formula & symmetry & functional & result \\
\hline
Nb12IrGa3 & Pmmm & r²SCAN & shortest Nb–Nb distance 2.46 Å; nearest-neighbour Nb–Ga distance 2.85 Å; nearest-neighbour Nb–Ir distance 2.85 Å \\
CeIn₂ & #74 & r²SCAN & shortest In–In distance 2.90 Å; nearest-neighbour Ce–In distance 3.44 Å \\
Rb2PuO2Br4 & C2/m & r2SCAN+rVV10 & nearest-neighbour Pu–O distance 1.73 Å; nearest-neighbour Pu–Br distance 2.83 Å; nearest-neighbour Rb–Br distance 3.46 Å \\
potassium tetraperoxovanadate (K₃V(O₂)₄) & #121 & r²SCAN & shortest O–O distance 1.45 Å; nearest-neighbour V–O distance 1.89 Å; nearest-neighbour K–O distance 2.66 Å \\
FrAgF₄ & #71 & r²SCAN & nearest-neighbour Ag–F distance 1.92 Å; nearest-neighbour Fr–F distance 3.02 Å \\
Tl₃MgHg₂F₉ & #164 & r²SCAN & nearest-neighbour Mg–F distance 1.98 Å; nearest-neighbour Hg–F distance 2.27 Å; nearest-neighbour Tl–F distance 2.96 Å \\
TiNbRu2 & Fm-3m & r²SCAN & nearest-neighbour Nb–Ru distance 2.70 Å; nearest-neighbour Ti–Ru distance 2.70 Å \\
C₁₈H₁₂ClN₂O₂Rh & #2 & r2SCAN+rVV10 & nearest-neighbour H–C distance 1.08 Å; nearest-neighbour C–O distance 1.14 Å; shortest C–C distance 1.22 Å; nearest-neighbour N–C distance 1.34 Å; nearest-neighbour Rh–C distance 1.82 Å; nearest-neighbour Rh–Cl distance 2.39 Å \\
KUI₆ & #12 & r2SCAN+rVV10 & nearest-neighbour U–I distance 2.91 Å; nearest-neighbour K–I distance 3.45 Å \\
Sc₃Ag & #71 & r²SCAN & nearest-neighbour Sc–Ag distance 2.87 Å \\
AgInBr₄ & #112 & r2SCAN+rVV10 & nearest-neighbour In–Br distance 2.53 Å; nearest-neighbour Ag–Br distance 2.67 Å \\
AgPtIO₆ & #163 & r²SCAN & nearest-neighbour I–O distance 1.93 Å; nearest-neighbour Pt–O distance 2.01 Å; nearest-neighbour Ag–O distance 2.42 Å \\